Calculated properties

V₂BaSiO₈ in C2/m, #12 | r²SCAN | electron mass (along b): 1.9 m_e | electron mass (at 4° from the normal to the bc plane): 3.4 m_e | electron mass (at 4° from c): 6.8 m_e